DFT results

compound & symmetry & functional & remark & result \\
\hline
La2PtSe & R-3m & HSE06 & - & unit cell volume (hexagonal axes, 12 atoms) 342.5 Å³ \\
CaMnSb₂ & P4/nmm, No. 129 & PBEsol & not the ground state & cell volume 188.3 Å³; number of atoms in the cell 8 \\
Li2Mg30Zn8O39 & P-4m2 & r2SCAN & - & volume of the unit cell (79 atoms) 749.7 Å³ \\
SrRu₂Ge₂ & Fddd, No. 70 & r2SCAN & - & unit-cell volume 819.6 Å³; number of atoms in the cell 40 \\
LaGdRu₆C₂ & Fm3̄m, No. 225 & r2SCAN & - & unit cell volume 584.4 Å³; number of atoms in the cell 40 \\
LiCdGe & P21/c & r2SCAN & - & cell volume V 248.0 Å³; number of atoms in the cell 12 \\
dicesium carbonate & P2₁/c, No. 14 & PET-MAD (a learned potential that was trained on r2SCAN), at its own relaxed structure and not DFT's & - & cell volume V 520.3 Å³; number of formula units Z 4; volume per atom 21.68 Å³ \\
ZrRuRhGa & F4̄3m, No. 216 & PBEsol & - & volume of the conventional unit cell 241.7 Å³; number of atoms in the cell 16 \\
LaIr₂Al₃ & Cmcm, No. 63 & PET-OMat-S (machine-learned potential) & - & unit cell volume (Z = 4) 446.6 Å³; volume per atom 18.61 Å³ \\
Zn₂Ga₂Sn₂Sb₅As & C2, No. 5 & r2SCAN & - & volume of the conventional unit cell 712.0 Å³; number of atoms in the cell 24 \\
RuCoNi₂Si₈ & P4/mmm, No. 123 & PBE & - & volume of the conventional unit cell (12 atoms) 164.2 Å³ \\
LiMnCrO₄ & P4₁22, No. 91 & r2SCAN+U & - & unit cell volume (Z = 4) 274.4 Å³; volume per atom 9.800 Å³ \\
CaMgIn2 & Fm-3m & B1WC & - & unit-cell volume (16 atoms) 391.0 Å³; volume per atom 24.44 Å³ \\
Zr₂W₃Re & R3̄m, No. 166 & LDA & - & volume of the unit cell (hexagonal axes, Z = 3) 315.5 Å³ \\
BeSe₂ & Pnnm, No. 58 & SCAN+rVV10 & - & volume of the conventional unit cell 105.5 Å³; number of atoms in the cell 6 \\
BiSbCl₄ & I4, No. 79 & r2SCAN+rVV10 & - & conventional cell volume 338.4 Å³; number of atoms in the cell 12 \\
Mg₄ZnO₅ & R3̄m, No. 166 & r2SCAN & - & unit-cell volume (hexagonal axes) 281.4 Å³; number of atoms in the cell 30; volume per atom 9.379 Å³ \\
elemental chromium & Fm3̄m, No. 225 & LDA & - & volume of the unit cell 44.37 Å³; number of atoms in the cell 4 \\
PbSnSeTe & P4/mmm, No. 123 & PET-OMat-S (machine-learned potential) & - & volume of the conventional unit cell 127.4 Å³; number of formula units Z 1; volume per atom 31.85 Å³ \\
SrLa2SnO6 & R3 & PBEsol & - & volume of the unit cell (hexagonal axes, 30 atoms) 468.5 Å³ \\
Sr3BeN2O & P4/mmm & PBEsol & - & cell volume V 118.1 Å³; number of formula units Z 1 \\
Pd3Tl2S2 & R-3m & r2SCAN & - & conventional cell volume (hexagonal axes) 424.4 Å³; number of formula units Z 3 \\
CoMo₃Sb₄O₄F₃₆ & P1, No. 1 & r2SCAN+rVV10 & - & cell volume V (Z = 1) 669.6 Å³ \\
Hf3Sb & Pm-3n & OFR2 & - & unit cell volume 167.3 Å³; number of formula units Z 2 \\